Computed values

monoclinic strontium titanium vanadium oxide (Sr₂TiVO₆) in C2/m, No. 12 was studied in r²SCAN+U, where its T_N equals 6.3 K, its magnetic ordering temperature in the mean-field approximation equals 10 K and its θ_CW equals -17 K.
Within r²SCAN+U, monoclinic Ni₃Mo₂O₈(TeO₃) in C2/m, No. 12 is found to have a T_N of 9.3 K, a magnetic ordering temperature in the mean-field approximation of 19 K, a θ_CW of 6.6 K, a bandwidth of the spin-wave dispersion of 7.9 meV, a spin-wave velocity along the fastest direction of 1.1 km/s and a lowest magnon propagation speed of 0.23 km/s.
Within r²SCAN, orthorhombic chromium rhodium boride (Cr₂RhB₂) in Immm, No. 71 is found to have a T_N of 1280 K, a magnetic ordering temperature in the mean-field approximation of 1620 K, a θ_CW of -1200 K, a bandwidth of the spin-wave dispersion of 343 meV and a spin-wave velocity along the fastest direction of 110 km/s.
Within r²SCAN+U, CeCrSbO6 in P-31c is found to have a T_N of 6.5 K, a magnetic ordering temperature in the mean-field approximation of 9.4 K, a θ_CW of 5.4 K, a bandwidth of the spin-wave dispersion of 3.5 meV, a spin-wave velocity along the fastest direction of 0.58 km/s and a lowest magnon propagation speed of 0.36 km/s.
Within r²SCAN+U, CaLa2CrO6 in P-1 is found to have a T_N of 5.3 K, a magnetic ordering temperature in the mean-field approximation of 7.1 K, a θ_CW of -4.0 K, a bandwidth of the spin-wave dispersion of 2.2 meV, a spin-wave velocity along the fastest direction of 1.1 km/s and a lowest magnon propagation speed of 0.60 km/s.
tetragonal intermetallic V₂AuGa in P4/mmm, No. 123 was studied in r²SCAN, where its T_N equals 963 K, its magnetic ordering temperature in the mean-field approximation equals 1460 K, its θ_CW equals -1610 K, its bandwidth of the spin-wave dispersion equals 480 meV and its spin-wave velocity along the fastest direction equals 140 km/s.
rhombohedral intermetallic NiIrPt₂ in R3m, No. 160 was studied in r²SCAN, where its T_N equals 163 K, its magnetic ordering temperature in the mean-field approximation equals 226 K, its θ_CW equals 177 K, its bandwidth of the spin-wave dispersion equals 190 meV and its spin-wave velocity along the fastest direction equals 19 km/s.
orthorhombic TcI₂Cl₂ in Immm, No. 71 was studied in r²SCAN+rVV10, where its T_N equals 48 K, its magnetic ordering temperature in the mean-field approximation equals 459 K, its θ_CW equals -508 K, its bandwidth of the spin-wave dispersion equals 58 meV, its spin-wave velocity along the fastest direction equals 30 km/s and its lowest magnon propagation speed equals 14 km/s.
Within r²SCAN, tetragonal intermetallic Hf₂ZrFe₃ in P4/mmm, No. 123 is found to have a T_N of 436 K, a magnetic ordering temperature in the mean-field approximation of 517 K and a lowest magnon propagation speed of 41 km/s.
NaZr2VF11 in C2/m was studied in r²SCAN+U, where its T_N equals 1.8 K, its magnetic ordering temperature in the mean-field approximation equals 3.2 K, its θ_CW equals -3.5 K, its bandwidth of the spin-wave dispersion equals 0.57 meV, its spin-wave velocity along the fastest direction equals 0.40 km/s and its lowest magnon propagation speed equals 0.11 km/s.
triclinic CuV₂Te₂O₁₀ in P1̄, No. 2 was studied in r²SCAN+U, where its T_N equals 12 K, its magnetic ordering temperature in the mean-field approximation equals 19 K, its θ_CW equals -18 K, its bandwidth of the spin-wave dispersion equals 10 meV, its spin-wave velocity along the fastest direction equals 7.2 km/s and its lowest magnon propagation speed equals 1.7 km/s.
Within r²SCAN, tetragonal BiCoO3 in P4mm is found to have a T_N of 438 K, a magnetic ordering temperature in the mean-field approximation of 676 K, a θ_CW of -781 K, a bandwidth of the spin-wave dispersion of 93 meV, a spin-wave velocity along the fastest direction of 38 km/s and a lowest magnon propagation speed of 22 km/s. In experiments on it, the Néel temperature is 470 K (C-type).
Within r²SCAN+U, rhombohedral SrMn₂(PO₄)₂ in R3̄, No. 148 is found to have a T_N of 110 K, a magnetic ordering temperature in the mean-field approximation of 285 K, a θ_CW of -292 K, a bandwidth of the spin-wave dispersion of 29 meV, a spin-wave velocity along the fastest direction of 9.6 km/s and a lowest magnon propagation speed of 0.44 km/s.
PdCrGeO6 in P42nm was studied in r²SCAN, where its T_N equals 24 K, its magnetic ordering temperature in the mean-field approximation equals 35 K, its θ_CW equals 24 K, its bandwidth of the spin-wave dispersion equals 18 meV, its spin-wave velocity along the fastest direction equals 2.5 km/s and its lowest magnon propagation speed equals 0.96 km/s.
Within r²SCAN, RuSbO4 in I41md is found to have a T_N of 20 K, a magnetic ordering temperature in the mean-field approximation of 41 K, a θ_CW of -58 K, a bandwidth of the spin-wave dispersion of 23 meV and a spin-wave velocity along the fastest direction of 7.3 km/s.
Within r²SCAN, LaMnCoP2 in I-4m2 is found to have a T_N of 246 K, a magnetic ordering temperature in the mean-field approximation of 367 K, a θ_CW of -781 K, a bandwidth of the spin-wave dispersion of 354 meV and a spin-wave velocity along the fastest direction of 54 km/s.
Within r²SCAN+U, monoclinic bismuth zinc chromium oxide (Bi₂ZnCrO₆) in Cm, No. 8 is found to have a T_N of 17 K, a magnetic ordering temperature in the mean-field approximation of 22 K, a θ_CW of 5.7 K, a bandwidth of the spin-wave dispersion of 9.4 meV, a spin-wave velocity along the fastest direction of 2.3 km/s and a lowest magnon propagation speed of 1.2 km/s.
Within r²SCAN+rVV10, orthorhombic OsBr₂Cl₂ in Cmmm, No. 65 is found to have a T_N of 37 K, a magnetic ordering temperature in the mean-field approximation of 50 K, a θ_CW of -95 K, a bandwidth of the spin-wave dispersion of 19 meV and a spin-wave velocity along the fastest direction of 12 km/s.
Within r²SCAN, HgVTeO6 in C2/c is found to have a T_N of 15 K, a magnetic ordering temperature in the mean-field approximation of 25 K, a θ_CW of -22 K, a bandwidth of the spin-wave dispersion of 14 meV, a spin-wave velocity along the fastest direction of 8.5 km/s and a lowest magnon propagation speed of 2.0 km/s.
Within r²SCAN+U+rVV10, C4H6Mn2O6 in P21/c is found to have a T_N of 34 K, a magnetic ordering temperature in the mean-field approximation of 81 K, a θ_CW of -74 K, a bandwidth of the spin-wave dispersion of 8.8 meV and a spin-wave velocity along the fastest direction of 3.3 km/s.
Within r²SCAN+U, triclinic Ti₂VO₃(PO₄) in P1, No. 1 is found to have a T_N of 26 K, a magnetic ordering temperature in the mean-field approximation of 47 K, a θ_CW of 13 K, a bandwidth of the spin-wave dispersion of 29 meV, a spin-wave velocity along the fastest direction of 2.5 km/s and a lowest magnon propagation speed of 0.93 km/s.
double perovskite NaLaFeWO₆ was studied in r²SCAN+U, where its T_N equals 11 K, its magnetic ordering temperature in the mean-field approximation equals 17 K, its θ_CW equals -25 K and its bandwidth of the spin-wave dispersion equals 2.6 meV.
BaRuIrO6 in P312 was studied in r²SCAN, where its T_N equals 336 K, its magnetic ordering temperature in the mean-field approximation equals 601 K, its θ_CW equals -329 K, its bandwidth of the spin-wave dispersion equals 281 meV, its spin-wave velocity along the fastest direction equals 25 km/s and its lowest magnon propagation speed equals 4.4 km/s.
Within r²SCAN, tetragonal intermetallic Ni₂Rh₃Ir in P4/mmm, No. 123 is found to have a T_N of 612 K, a magnetic ordering temperature in the mean-field approximation of 984 K, a θ_CW of 891 K and a bandwidth of the spin-wave dispersion of 1100 meV.